Calculated properties

## F4 K2 Mn1 (space group I4/mmm, #139)
DFT-HSE06 results
magnetic moment: 0.0 μB per atom

## B2 F7 K1 (space group Pca21, #29)
DFT-r2SCAN results
magnetic moment: 0.0 μB per atom